Simulation summary

Crystal	Space group	Method	Remark	Total magnetic moment per formula unit [μB]
CsLi3Te2	P4/nmm	DFT-r2SCAN	-	0.00
Cu1 Gd1 Pb1 Se3	Pnma, orthorhombic	PBE+U	another spin order may be lower	7.00
Cu3 O12 Ru4	Im3̄, cubic	DFT-r2SCAN	-	7.00
Cu6 O32 Re1 Ru1 V8	C2/m, monoclinic	r²SCAN+U+rVV10	the magnetic order is undecided	1.00
Ag1 Al2 Fe1	P4/nmm, tetragonal	DFT-r2SCAN	-	0.00
PbSeO₃ (lead selenite)	Pnma, orthorhombic	DFT-PBE	-	0.00
Cu2MnHfS4	Pmn21	r²SCAN+rVV10	-	0.00
PbNbS2	P63/mmc	r²SCAN+rVV10	-	0.00
B4 Be4 W3	I4/mmm, tetragonal	DFT-r2SCAN	-	0.00
CdAs₂O₆ (cadmium metaarsenate)	P3̄1m, trigonal	r²SCAN+rVV10	-	0.00
Na3Os4O12	R-3m	DFT-r2SCAN	-	0.00
AgFeI4	C2	optB88-vdW	-	0.00
ZrFePd4	F-43m	LAK	another spin order may be lower	3.26
S4 Ti1 Zr2	C2/m, monoclinic	DFT-r2SCAN	-	0.00
KBH₄ (potassium borohydride)	R3m, rhombohedral	DFT-r2SCAN	-	0.00
Ag2 Li3 Sr1	P6/mmm, hexagonal	DFT-r2SCAN	-	0.00
Al1 Ga1 Sb2	R3m, rhombohedral	HSE06+D3	-	0.00
Ca1 Hg3 O12 Ti4	R3, rhombohedral	r²SCANh	-	0.00
gillespite II (BaFeSi₄O₁₀)	-	r²SCAN+U	the magnetic order is undecided	4.0
Ag2 Mn2 Ni1 O6	R3̄, rhombohedral	DFT-r2SCAN	not the ground state	8.00
Ir1 Mn1 Mo1 Si1	F4̄3m, cubic	DFT-r2SCAN	-	2.07
Na1 S1 Sb1 Se1	Cc, monoclinic	DFT-r2SCAN	-	0.00
Cu1 Li5 N2	P6/mmm, hexagonal	DFT-r2SCAN	-	0.00
Fe1 Pd9 Sb2	P4/mmm, tetragonal	DFT-r2SCAN	-	4.40
Fe2 Ge2 Y1	I4/mmm, tetragonal	v2-sregTM	-	1.68
Ir1 K4 O4	C2/m, monoclinic	DFT-r2SCAN	-	0.00
ordoñezite (zinc antimonate)	-	DFT-r2SCAN	-	0.00
Fe1 Ni1 O5 P1	C2/c, monoclinic	PBE+U	-	0.00
Al1 Au1	Pnma, orthorhombic	DFT-r2SCAN	-	0.00
Ba1 P4 Pd2	I4/mmm, tetragonal	DFT-r2SCAN	-	0.00
NbNi3	Pm-3m	DFT-PBEsol	-	0.45
ThRu2Ge2	I4/mmm	DFT-r2SCAN	-	0.00